DFT results

We ran r²SCAN+U on trigonal Br₆CaKNp (space group No. 163) and found that its normalized first moment of the occupied Br 4p projected density of states about the VBM is -2.34 eV.
When orthorhombic KTeTl (space group No. 62) is calculated with r²SCAN+rVV10, the normalized first moment of the occupied Te 5s projected density of states about the VBM is -10.65 eV, the 5p orbital population per Te atom (occupied states) is 4.7 and the normalized first moment of the occupied Te 5p projected density of states about the VBM is -2.00 eV.
We ran r²SCAN+U+rVV10 on orthorhombic Cs₂GaI₆Ti (space group No. 71) and found that its normalized first moment of the occupied Ti 3d projected density of states about the VBM is -1.70 eV, its 5p orbital population per I atom (occupied states) is 5.4 and its normalized first moment of the occupied I 5p projected density of states about the VBM is -1.88 eV.
When orthorhombic NaPaSSe₂ (space group No. 63) is calculated with r²SCAN+rVV10, the normalized first moment of the occupied S 3p projected density of states about the VBM is -1.97 eV.
When monoclinic BaRbS₄Ta (space group No. 11) is calculated with r²SCAN+rVV10, the normalized first moment of the occupied S 3p projected density of states about the VBM is -1.51 eV.
We ran r²SCAN+rVV10 on Ba2GaSe4 (space group P21/c) and found that its normalized first moment of the occupied Se 4p projected density of states about the VBM is -1.84 eV.
When orthorhombic CsS₃TmZn (space group No. 63) is calculated with r²SCAN+rVV10, the normalized first moment of the occupied S 3p projected density of states about the VBM is -1.77 eV.
We ran r²SCAN+rVV10 on monoclinic AgLaSnTe₃ (space group No. 11) and found that its normalized first moment of the occupied Sn 5s projected density of states about the VBM is -5.90 eV, its 5p orbital population per Sn atom (occupied states) is 1.9, its 5s orbital population per Te atom (occupied states) is 1.7, its normalized first moment of the occupied Te 5s projected density of states about the VBM is -11.17 eV, its 5p orbital population per Te atom (occupied states) is 4.5 and its normalized first moment of the occupied Te 5p projected density of states about the VBM is -2.55 eV.